| Formula | Symmetry | Functional | Result |
|---|---|---|---|
| monoclinic La4AsTeSe2 | P2/m | r²SCAN+rVV10 | CIE L* 49; a* -10; colour coordinate b* -9; chroma C* 13 |
| Fr2BeSe2 | C2/m | r²SCAN+rVV10 | V_zz at the Be nucleus 0.88 ×10²¹ V/m²; (V_xx − V_yy)/V_zz at the Be site 0.37; Be quadrupolar coupling constant C_Q (absolute value) 1.12 MHz; highest NQR transition frequency for Be 0.573 MHz |